Simulation summary

When InGa3Te3S in P3m1, no. 156 (ε_biax = -2% in the (0001) plane) is calculated with HSE06+D3, the lowest optical phonon at the zone centre (negative if imaginary) is 16.22 cm⁻¹.
We ran r²SCAN on the Hf2Ni3Ga5(010) surface in Cmc2_1, no. 36 (non-spin-polarized) and found that its surface energy is 1.47 J/m².
We ran r²SCAN on La2YIr2 in P4/mbm, no. 127 and found that its volume is 25.2 Å³ per atom.
We ran r2SCAN+rVV10 on Sr2GaBiP in P2_1/m, no. 11 and found that its electrons per atom (filled shells, Ga 4s) is 1.3, its band centre from the Fermi level (filled shells, Ga 4s) is -6.96 eV, its electrons per atom (filled shells, Ga 4p) is 2.4, its electrons per atom (filled shells, Bi 6s) is 1.7, its band centre from the Fermi level (filled shells, Bi 6s) is -11.21 eV and its electrons per atom (filled shells, Bi 6p) is 4.0.